1. calcite-type MnCO3: CHGNet 0.3.0 (machine-learned potential) unit cell volume (hexagonal axes) 325.5 Å³, number of formula units Z 6, volume per atom 10.85 Å³
2. (NH4)2WCl6 (space group Fm-3m): r2SCAN+rVV10 unit cell volume 941.8 Å³, number of atoms in the cell 68, volume per atom 13.85 Å³